DFT results

orthorhombic Ti2HgSn (Pmmm) by GGA-PBEsol => unit cell volume (Z = 1) 72.76 Å³
orthorhombic IrRh2Al3 (Cmmm) by r2SCAN+rVV10 => conventional cell volume (Z = 2) 158.2 Å³
rhombohedral BaPbF2I2 (R-3m) by SevenNet-0 (machine-learned potential) => unit cell volume (hexagonal axes) 604.5 Å³, number of formula units Z 3
monoclinic Ru2GaP (P2_1) by MACE-MPA-0 (machine-learned potential) => unit cell volume 110.0 Å³, number of atoms in the cell 8, volume per atom 13.75 Å³
orthorhombic ordered Hf0.6Zr0.4N (Immm) by SevenNet-l3i5 (machine-learned potential) => unit cell volume 237.9 Å³, number of atoms in the cell 20
polydymite (Ni3S4) by r2SCANh => unit cell volume 870.8 Å³, number of atoms in the cell 56
CsBi2F7 (Fm-3m) by r2SCAN meta-GGA => volume of the conventional unit cell 751.2 Å³, number of atoms in the cell 40, volume per atom 18.78 Å³
Sc2Ni2Ge (Immm) by HSE06 hybrid DFT => unit cell volume (Z = 2) 156.3 Å³
orthorhombic Rb2CuBi (Cmcm) by r2SCAN meta-GGA => unit-cell volume 609.8 Å³, number of atoms in the cell 16
tetragonal AgF2 (P4_2/mnm) by PBE+D3(BJ) => cell volume (6 atoms) 89.90 Å³
tetragonal MnRhIr2 (I-4m2) by r2SCAN meta-GGA => conventional cell volume 111.0 Å³, number of formula units Z 2
hexagonal SnTiO4 (P6_3) by PET-OMat-S (machine-learned potential) => cell volume 305.8 Å³, number of formula units Z 2
rhombohedral NiFe (R-3m) by GGA-PBEsol => conventional cell volume (hexagonal axes, Z = 3) 64.63 Å³
MgHg2Zn2Te5 (R3m) by PET-OMAD-S (machine-learned potential) => cell volume V (hexagonal axes) 1900 Å³, number of formula units Z 6
monoclinic EuMnOTe2 (C2/m) by r2SCAN meta-GGA => unit cell volume 449.2 Å³, number of atoms in the cell 20
rhombohedral Ag3Ti2S6 (R-3) by r2SCAN+rVV10 => volume of the unit cell (hexagonal axes, 33 atoms) 674.9 Å³, volume per atom 20.45 Å³
monoclinic Cs4ZrO4 (P2_1/c) by r2SCAN+rVV10 => unit cell volume (36 atoms) 921.2 Å³
monoclinic Hf6CN3 (Pm) by r2SCAN meta-GGA => volume of the unit cell 139.8 Å³, number of formula units Z 1
tetragonal Mn2PdPt9 (P4/mmm) by r2SCAN meta-GGA => cell volume V 180.4 Å³, number of atoms in the cell 12, volume per atom 15.03 Å³
hexagonal Sc2Ir12B7 (P-6) by r2SCAN meta-GGA => volume of the conventional unit cell 260.0 Å³, number of atoms in the cell 21, volume per atom 12.38 Å³
hexagonal Ti4Ni3 (P6/mmm) by GGA-PBEsol => cell volume 93.06 Å³, number of atoms in the cell 7
cubic ordered LiMg0.75Hg0.25 (Im-3m) by MACE-MPA-0 (machine-learned potential) => cell volume (16 atoms) 308.2 Å³, volume per atom 19.27 Å³
orthorhombic GeTiO3 (Amm2) by r2SCAN meta-GGA => unit cell volume (10 atoms) 121.7 Å³
monoclinic SrAg2In3 (C2/m) by r2SCAN meta-GGA => cell volume (36 atoms) 903.6 Å³
cubic Ba3SiS5 (P-43m) by HSE06 hybrid DFT => volume of the conventional unit cell 281.2 Å³, number of formula units Z 1
Fe3GaB (C2/m) by r2SCAN meta-GGA => unit cell volume (20 atoms) 220.6 Å³
tetragonal CaBiS2F (P4/nmm) by r2SCAN+D3(BJ)-ATM => cell volume V 212.6 Å³, number of formula units Z 2, volume per atom 21.26 Å³
orthorhombic RbCu2VS4 (Ama2) by PBE+D3 => unit cell volume 699.8 Å³, number of formula units Z 4, volume per atom 21.87 Å³
MgAgSb (P63mc) by r2SCAN meta-GGA => conventional cell volume 135.8 Å³, number of atoms in the cell 6, volume per atom 22.64 Å³
monoclinic Li2MoTe3 (Pc) by r2SCAN meta-GGA => conventional cell volume 1845 Å³, number of formula units Z 12
tetragonal SrAg2Au2 (I4/mmm) by WC => volume of the conventional unit cell 221.9 Å³, number of formula units Z 2
tetragonal WCrPt14 (P4/mmm) by r2SCAN meta-GGA => cell volume V (Z = 1) 242.6 Å³